r²SCAN predicts that Ho5In3 (space group I4/m) has a ρ of 8.58 g/cm³, an energy above the lowest-energy combination of other phases of 25 meV/atom and a D(EF) of 0.38 per eV per atom.

r²SCAN+rVV10 gives CsRhF4 (space group P4/mbm) a ρ of 5.36 g/cm³ and a cohesive energy of the solid of 3.99 eV per atom.

r²SCAN gives Ag3SI (space group R3) a ρ of 6.78 g/cm³, an energy above the lowest-energy combination of other phases of 31 meV/atom and a cohesive energy of the solid of 2.73 eV per atom. Experimentally, Ag3SI (β, Pm-3m) has a density of 6.86 g/cm³ (single crystal, measured density).

r²SCAN+D4 gives SiAsCl2 (space group C2/m) a ρ of 2.74 g/cm³ and an energy above the lowest-energy combination of other phases of 51 meV/atom.

r²SCAN predicts that Fe2O3 (space group C2/m) has a ρ of 4.86 g/cm³, an energy above the lowest-energy combination of other phases of 184 meV/atom and a cohesive energy of the solid of 5.07 eV per atom. As measured, Fe2O3 (R-3c) has a cohesive energy of 2404.3 kJ/mol (standard enthalpy of atomisation at 298 K). As measured, Fe2O3 (trigonal, R-3c) has a density of 5.24 g/cm³ (293 K).

r²SCAN predicts that LiSrN (space group P42/mmc) has a ρ of 3.34 g/cm³, an energy above the lowest-energy combination of other phases of -16 meV/atom and a cohesive energy of the solid of 3.33 eV per atom.

r²SCAN predicts that Ru2TiSb (space group I4/mmm) has a ρ of 9.98 g/cm³, a cohesive energy of the solid of 5.43 eV per atom and a D(EF) of 0.40 per eV per atom.

r²SCAN+rVV10 predicts that SrBi2Te4 (space group R-3m) has a ρ of 6.74 g/cm³, an energy above the lowest-energy combination of other phases of 38 meV/atom and a cohesive energy of the solid of 3.17 eV per atom.